Within DFT (r2SCAN), Sr3Pd7In2 (R-3m, #166) is found to have a Fermi-level density of states of 0.40 per eV per atom.

La2Ni3PtSn4 (P-4m2, #115) was studied in DFT (r2SCAN), where its Fermi-level density of states equals 0.61 per eV per atom.

Within DFT (r2SCAN), Nb3Fe4B7 (Cmcm, #63) is found to have a Fermi-level density of states of 0.31 per eV per atom.

Hf2VNi2Pd2As4 (Pm, #6) was studied in DFT (r2SCAN), where its Fermi-level density of states equals 0.26 per eV per atom.

Within DFT (r2SCAN), Li11GeAs5 (Cm, #8) is found to have a Fermi-level density of states of 0.020 per eV per atom.

Within DFT (r2SCAN), MoMnCo2 (P4/mmm, #123) is found to have a Fermi-level density of states of 0.69 per eV per atom.

SrCu2ZnAl (Imm2, #44) was studied in DFT (r2SCAN), where its Fermi-level density of states equals 0.39 per eV per atom.

Hf2RuAu6 (C2/m, #12) was studied in DFT (r2SCAN), where its Fermi-level density of states equals 0.36 per eV per atom.

Within DFT (r2SCAN), orthorhombic copper(II) selenide is found to have a Fermi-level density of states of 0.30 per eV per atom.

Within DFT (r2SCAN), Hf2NiIr (P21/m, #11) is found to have a Fermi-level density of states of 0.62 per eV per atom.

SrPdGa2Si (Imm2) was studied in DFT (r2SCAN), where its Fermi-level density of states equals 0.29 per eV per atom.

CrPd2 (Pnma, #62) was studied in DFT (r2SCAN), where its Fermi-level density of states equals 1.00 per eV per atom.

V3W2Cr (Cmmm) was studied in DFT (r2SCAN), where its Fermi-level density of states equals 0.78 per eV per atom.

Mg8NiIr2 (C2/m, #12) was studied in DFT (r2SCAN), where its Fermi-level density of states equals 0.46 per eV per atom.

Y12Co5Sb (Immm, #71) was studied in DFT (r2SCAN), where its Fermi-level density of states equals 0.54 per eV per atom.

Within DFT (r2SCAN), MoCr5Si2 (P-4m2, #115) is found to have a Fermi-level density of states of 0.58 per eV per atom.

Ag2Au4Zn5 (C2/m, #12) was studied in DFT (r2SCAN), where its Fermi-level density of states equals 0.27 per eV per atom.

Within DFT (r2SCAN), Sc4PdZn2Al (R-3m, #166) is found to have a Fermi-level density of states of 0.54 per eV per atom.

Within DFT (r2SCAN), ScNiSi (Pnma, #62) is found to have a Fermi-level density of states of 0.43 per eV per atom.

Within DFT (r2SCAN), Y3RhIrPtZn3 (P-6) is found to have a Fermi-level density of states of 0.56 per eV per atom.

YMoFe11 (Imm2, #44) was studied in DFT (r2SCAN), where its Fermi-level density of states equals 0.65 per eV per atom.

Hf2Pt2Sn (P4/mbm, #127) was studied in DFT (r2SCAN), where its Fermi-level density of states equals 0.37 per eV per atom.

Within DFT (r2SCAN), TiNbVW (F-43m, #216) is found to have a Fermi-level density of states of 0.87 per eV per atom.

Within DFT (r2SCAN), ψ-Au3In2 is found to have a Fermi-level density of states of 0.26 per eV per atom.